Simulation summary

Nb₅Ba₃O₁₅ (P4/mbm, No. 127) by r2SCAN+DMFT at 600 K, paramagnetic → mass enhancement m*/m from DFT+DMFT 1.09, DMFT-calculated electronic heat capacity coefficient per f.u. 7.6 mJ/(mol K²), DMFT instantaneous local magnetic moment 1.356 μB, long-lived local magnetic moment (DMFT) 0.07 μB, calculated paramagnetic-phase band gap from dynamical mean-field theory 0.0 eV
Mg5Ta3N8 (R-3m) by PBEsol+DMFT at 600 K, paramagnetic → mass enhancement m*/m from DFT+DMFT 1.05, DMFT-calculated electronic heat capacity coefficient per f.u. 6.6 mJ/(mol K²), DMFT instantaneous local magnetic moment 1.47 μB, long-lived local magnetic moment (DMFT) 0.06 μB, calculated paramagnetic-phase band gap from dynamical mean-field theory 0.0 eV